Simulation summary

CrCu3Te3Se [R3m, #160] was studied in MACE-MPA-0 (machine-learned potential), where its S-wave velocity of the polycrystalline material equals 1.576 km s⁻¹ and its elastic-constant Debye temperature TD equals 176.2 K.

ordered Ga0.2Al0.8P [I-4m2, #119] was studied in PBEsol, where its S-wave velocity of the polycrystalline material equals 4.166 km s⁻¹ and its elastic-constant Debye temperature TD equals 505.1 K.

Within PBEsol, Ni3Pd [I4/mmm, #139] is found to have a S-wave velocity of the polycrystalline material of 3.051 km s⁻¹ and an elastic-constant Debye temperature TD of 449.7 K.